DFT results

At the r²SCAN with HSE06 band edges level, N on O's site in KCa4(BO3)3 in Ama2 (site 8c at 0.03 0.4 0.29) shows a (+/0) thermodynamic transition level above the valence band edge of 0.55 eV, a (+/0) thermodynamic transition level below the conduction band edge of 5.93 eV, a (0/-) thermodynamic transition level above the valence band edge of 2.53 eV and a (0/-) thermodynamic transition level below the conduction band edge of 3.96 eV.

At the DFT (r2SCAN) level, IrSi3As2 in P1 (remark: signs depend on the cell's orientation) shows an EO coefficient r12 of 0.20 pm/V, an EO coefficient r61 of 0.14 pm/V, an EO coefficient r63 of 0.13 pm/V, an EO coefficient r32 of -0.11 pm/V, an EO coefficient r42 of 0.01 pm/V and an EO coefficient r51 of 0.00 pm/V.

According to PET-OMat-S (machine-learned potential), Cs2CaBrClI2 in Immm has a bulk modulus B of 13 GPa.

According to DFT (r2SCAN), ZrSiSe in P4/nmm has a heat of formation of -1.2 eV/atom.

At the DFT (r2SCAN) level, Ca4Pd3Ag in Pmm2 shows a number of electrons in occupied 4d states per Pd atom of 9.7, a band center ε_4d − EF of occupied Pd states of -2.70 eV, a number of electrons in occupied 4d states per Ag atom of 9.9 and a band center ε_4d − EF of occupied Ag states of -5.32 eV.

At the r²SCAN with the coupling to phonons level, Ti3C2N in Immm shows a r2SCAN Sommerfeld coefficient of 4.84 mJ/(mol K²).

At the r²SCAN+rVV10 level, Y2PdTe in R-3m shows an Y–Pd nearest-neighbor distance of 2.85 Å and an Y–Te nearest-neighbor distance of 3.15 Å.

At the r²SCAN with HSE06 band edges level, F on O's site in Cd2OSe in I-42d (in the growth that favours it most) (remark: Its formation energy is below zero at every Fermi level, so either the crystal takes up this defect in bulk, or a competing phase that would limit it isn't listed) shows a defect formation energy of the +1 charge state for EF at the valence band edge of -1.06 eV.

At the DFT (r2SCAN) level, Sc8CoGa2 in C2/m shows a heat of formation of -0.3 eV/atom.

At the hybrid DFT (HSE06) level, CuCdPtO4 in Imma shows a calculated E_gap of 2.8 eV.

At the DFT (r2SCAN) level, Sc3Zr3TaN8 in R-3m shows a mean Bader basin volume V_Bader of Sc of 9.0 Å^3, a mean Bader basin volume V_Bader of Zr of 11.1 Å^3, a mean Bader basin volume V_Bader of Ta of 9.5 Å^3 and a mean Bader basin volume V_Bader of N of 14.2 Å^3.

At the rMS-RPBEl level, AsAt3 in R-3 (at 6 GPa) shows a calculated E_gap of 1.1 eV.

At the DFT (r2SCAN) level, one gold and one calcium atom with their lattice sites swapped in Ca2AuN in Cmcm (charge: 0) shows a formation energy of a close antisite pair of 2.79 eV.

At the DFT (PBEsol) level, Zr3As in P42/n shows a ħΩ_p of 1.6 eV, an RMS Fermi speed of 0.15 ×10⁶ m/s, a N_↑(EF) + N_↓(EF) of 0.91 per eV per atom, a λe-ph of 0.48, a transport EPC parameter of 0.48 and a λtr-weighted median phonon energy of 16 meV.

According to DFT (r2SCAN), LaMg2Ni9 in R-3m has an average vacancy-set energy of 0.95 eV.

According to r²SCAN+rVV10 with HSE06 band edges, a cubic RbF(100)/orthorhombic Sr3Sn2O7(100) junction has a VBO (RbF relative to Sr3Sn2O7) of -3.02 eV and a CBO (RbF relative to Sr3Sn2O7) of 0.595 eV.